First-principles data

CuHfNS [R-3m]; DFT (r2SCAN); formation energy: -1.27 eV/atom